Simulation summary

compound; space group; case; theory; remark; result
SiO₂ (001) [I4̄2d]/ThO₂ (111); -; -; r2SCAN+rVV10 with HSE06 band edges; -; "VBO (film − the substrate) -1.41 eV; CBO (film − the substrate) 0.384 eV"
Na4Ca2SnP4; Cc; -; r2SCAN+rVV10; -; "electron effective mass mn* (density of states) 0.32 m₀; conduction band effective density of states Nc at room temperature 4.5e+18 per cm³; gap to the next-higher conduction band 0.91 eV; effective mass of holes 0.59 m₀; hole density-of-states effective mass 0.76 m₀; effective density of states in the valence band at room temperature 1.7e+19 per cm³"
La2Cd3Sn3; Pmmm; -; r²SCAN; -; "width of the energy range where the principal components of Re ε differ in sign 0.00 eV; average interband dielectric loss factor ε″ over the 800–2500 nm band 46"
Sr₂Sb₂O₂Se₃; C2/m; N-on-Se substitution, 4i Wyckoff site with reduced coordinates (0.37, 0, 0.3); DD-RSH-CAM; By its imaginary polar vibration the perfect crystal would distort at 0 K, and these numbers are for the undistorted form; "trap level Et − Ev (0/-) 0.00 eV; trap depth Ec − Et (0/-) 1.23 eV"
ZrFe₄B; P6/mmm; -; r²SCAN; -; formation enthalpy -0.18 eV/atom
LaTa₂Ge₂; I4/mmm; -; TASK; -; calculated band gap 0.00 eV
Mg₈Ag₆Zn; R3̄; -; r²SCAN; -; "width of the energy range where the principal components of Re ε differ in sign 0.00 eV; average interband dielectric loss factor ε″ over the 800–2500 nm band 24"
NiCo2Te4; Fd-3m; -; HSE; -; calculated band gap 0.00 eV